Task: estimate the r2SCAN+U result for LiNiVO4 (space group P4_122).
Answer: shear modulus 73 GPa and Young's modulus 185 GPa

Task: estimate the r2SCAN result for Y3Mg3Rh2Au (space group P-62m).
Answer: shear modulus 29.0 GPa, Young's modulus 77.8 GPa, Poisson ratio 0.34, density 6.45 g/cm³, hydrostatic bulk modulus 82.7 GPa and universal anisotropy index 0.22

Task: estimate the r2SCAN result for Tl3NbS4 (space group I-43m).
Answer: shear modulus 6 GPa and Young's modulus 17 GPa

Q: What does r2SCAN give for Dy3FeGaS7 (space group P6_3)?
A: The shear modulus is 34.8 GPa, the Young's modulus is 89.1 GPa, the Poisson ratio is 0.28, the density is 5.68 g/cm³, the hydrostatic bulk modulus is 67.6 GPa and the universal anisotropy index is 0.02.

Q: What does r2SCAN give for Ru2HfGe (space group Fm-3m)?
A: The shear modulus is 112 GPa, the Young's modulus is 290 GPa, the Poisson ratio is 0.29, the density is 12.5 g/cm³, the hydrostatic bulk modulus is 233 GPa and the universal anisotropy index is 0.06.

Q: What does r2SCAN give for FeRhPtCu (space group F-43m)?
A: The shear modulus is 80.6 GPa, the Young's modulus is 215 GPa, the Poisson ratio is 0.34, the density is 13 g/cm³, the hydrostatic bulk modulus is 220 GPa and the universal anisotropy index is 2.3.

Task: estimate the r2SCAN result for Li2(BF4)F (space group I4_1/amd).
Answer: shear modulus 29.8 GPa, Young's modulus 75.3 GPa, Poisson ratio 0.26, density 2.51 g/cm³, hydrostatic bulk modulus 52.6 GPa and universal anisotropy index 0.09

Q: What does r2SCAN give for BaRh12B6 (space group R-3m)?
A: The shear modulus is 87.3 GPa, the Young's modulus is 231 GPa, the Poisson ratio is 0.32, the density is 9.80 g/cm³, the hydrostatic bulk modulus is 215 GPa and the universal anisotropy index is 0.33.

Q: What does r2SCAN give for Ca2Co2Ge2C (space group C2/m)?
A: The shear modulus is 51.7 GPa, the Young's modulus is 128 GPa, the Poisson ratio is 0.24, the density is 5.09 g/cm³, the hydrostatic bulk modulus is 80.3 GPa and the universal anisotropy index is 0.55.

Q: What does r2SCAN give for Sc4SnC2Sb (space group P-6m2)?
A: The shear modulus is 65.2 GPa, the Young's modulus is 162 GPa, the Poisson ratio is 0.24, the density is 5.09 g/cm³, the hydrostatic bulk modulus is 103 GPa and the universal anisotropy index is 0.03.

Q: What does r2SCAN give for ErIrGe2 (space group Immm)?
A: The shear modulus is 58.3 GPa, the Young's modulus is 153 GPa, the Poisson ratio is 0.32, the density is 11.3 g/cm³, the hydrostatic bulk modulus is 138 GPa and the universal anisotropy index is 0.66.

Task: estimate the r2SCAN+U result for MoP3O9 (space group Cc).
Answer: shear modulus 36.2 GPa, Young's modulus 87.5 GPa, Poisson ratio 0.21, density 3.24 g/cm³, hydrostatic bulk modulus 49.5 GPa and universal anisotropy index 0.70